Computed values

Calculations on ScGeCl (P4/nmm) with r²SCAN+rVV10 yield a unit-cell volume of 111.8 Å³ and a number of atoms in the cell of 6.

Calculations on AlInAg2Se4 (I-4) with MACE-MPA-0 (machine-learned potential) yield a unit-cell volume of 434.6 Å³, a number of formula units Z of 2 and a volume per atom of 27.16 Å³.